Simulation summary

B4P3As (P3m1, no. 156) | WC | electron effective mass: 0.34 m_0
Li4Be3(AsO4)3Cl (P-43n), at 300 K | r²SCAN | median mean free path (MFP) of heat-conducting phonons: 140 nm | median phonon group velocity (heat-carrying modes): 3.3 km/s | thermal-conductivity-weighted median phonon lifetime: 36 ps
MnFePt6Ni (Fmm2, no. 42) | r²SCAN | mean atomic volume: 14.4 Å³/atom
H4SnN2F2 (C2/m) | r2SCAN+D3(BJ) | lowest optical-branch frequency at the BZ center (negative for an imaginary mode): 122.1 cm^-1